## MgZn3S4 (I-42m)
r2SCANh results
unit cell volume: 325.1 Å³
number of formula units Z: 2

## Zr4Ta4AgAu3 (I4mm)
SOGGA results
unit cell volume: 444.0 Å³
number of atoms in the cell: 24

## Cs2Cu3GaS4 (Ibam)
r2SCAN results
unit cell volume: 891.6 Å³
number of atoms in the cell: 40

## SiC (P-6m2)
non-SCC DFTB (tight binding) results
unit cell volume: 23.26 Å³
number of formula units Z: 1

## CsF2O2Ta (P-62m)
r2SCAN+rVV10 results
unit cell volume (18 atoms): 315.5 Å³

## AgAlAu5Sn (R3m)
PET-OMat-S (machine-learned potential) results
unit cell volume (hexagonal axes): 446.6 Å³
number of formula units Z: 3

## BaHfO6PbZr (Cm)
SevenNet-l3i5 (machine-learned potential) results
unit cell volume: 301.4 Å³
number of formula units Z: 2
volume per atom: 15.07 Å³

## La3Ni2Ge2As (R-3m)
r2SCAN results
unit cell volume (hexagonal axes): 558.7 Å³
number of atoms in the cell: 24
volume per atom: 23.28 Å³